Task: estimate the SevenNet-0 (machine-learned potential) result for manganous sulfide (P63/mmc, no. 194).
Answer: cell volume (4 atoms) 67.71 Å³

Task: estimate the r²SCAN+U result for Mn4NCl5 (C2).
Answer: cell volume V (Z = 2) 407.6 Å³

Task: estimate the DFT-r2SCAN result for Ta2W2C3 (R-3m, no. 166).
Answer: unit cell volume (hexagonal axes, Z = 3) 247.0 Å³

Q: What does DFT-r2SCAN give for LiSrZnAlO4 (I-4, no. 82)?
A: The volume of the unit cell is 190.4 Å³, the number of atoms in the cell is 16 and the volume per atom is 11.90 Å³.

Task: estimate the DFT-r2SCAN result for RhAgSn4 (I4/mcm, no. 140).
Answer: cell volume (Z = 4) 521.3 Å³ and volume per atom 21.72 Å³

Q: What does DFT-r2SCAN give for AgCuZnSiTe4 (I-4)?
A: The unit-cell volume is 451.4 Å³, the number of atoms in the cell is 16 and the volume per atom is 28.21 Å³.

Q: What does DFT-PBEsol give for Na3Ag2AuC6 (C2/m, no. 12)?
A: The conventional cell volume (24 atoms) is 433.3 Å³.

Task: estimate the r²SCAN+rVV10 result for LaNiCuGa (R3m, no. 160).
Answer: unit cell volume (hexagonal axes) 223.8 Å³ and number of atoms in the cell 12

Task: estimate the MACE-MPA-0 (machine-learned potential) result for Zr3Ta4C7 (R3m, no. 160).
Answer: unit cell volume (hexagonal axes) 500.6 Å³ and number of formula units Z 3

Q: What does r²SCAN+D3(BJ) give for Sr2SCl2 (R-3m, no. 166)?
A: The unit cell volume (hexagonal axes) is 444.3 Å³ and the number of formula units Z is 3.

Task: estimate the r²SCAN+rVV10 result for Sc2Pd (Fd-3m, no. 227).
Answer: conventional cell volume (96 atoms) 1908 Å³

Task: estimate the WC result for Sr2In (P-62m, no. 189).
Answer: volume of the conventional unit cell (Z = 3) 346.3 Å³

Q: What does DFT-PBEsol give for CdZnO2 (P3m1, no. 156)?
A: The unit-cell volume is 111.6 Å³ and the number of formula units Z is 2.

Task: estimate the r²SCAN+rVV10 result for Mg2ZrSiO6 (R3, no. 146).
Answer: volume of the unit cell (hexagonal axes) 294.5 Å³ and number of atoms in the cell 30

Task: estimate the r²SCAN+SOC result for ScTi2N (Cmmm, no. 65).
Answer: volume of the unit cell (8 atoms) 120.9 Å³

Task: estimate the optB88-vdW result for zinc-blende CdTe (F-43m).
Answer: conventional cell volume 289.0 Å³ and number of formula units Z 4